Computed values

Ti2Co (I4/mmm), at 4 gigapascals
functional: r2SCAN+rVV10
mean density of states in a window of roughly ±0.2 eV centred on EF: 0.747 states/eV per atom
mean carrier speed at the Fermi energy: 3.478 10⁵ m/s
spin polarization ratio near the Fermi energy: 0.96 %
largest on-site spin moment: 1.155 Bohr magnetons